Calculated properties

According to LDA, IrCu [Pm-3m, #221] has a unit cell volume of 24.77 Å³ and a number of atoms in the cell of 2.
According to rev-vdW-DF2, B2NSb [P-6m2] has a unit cell volume of 62.26 Å³ and a number of atoms in the cell of 4.
According to r2SCAN, Ru6Cd5P [Immm, #71] has a unit cell volume of 385.0 Å³ and a number of atoms in the cell of 24.
At the PBEsol level, AlPb2TaO6 [Pmm2, #25] shows a unit cell volume of 121.5 Å³, a number of formula units Z of 1 and a volume per atom of 12.15 Å³.